Calculated properties

AgIn2Ni2 (P3m1, no. 156)
functional: PET-OMat-S (machine-learned potential)
cell volume V: 87.57 Å³
number of formula units Z: 1

AlMgRh2 (P4/mmm, no. 123)
functional: HISS
cell volume V: 54.68 Å³
number of formula units Z: 1
volume per atom: 13.67 Å³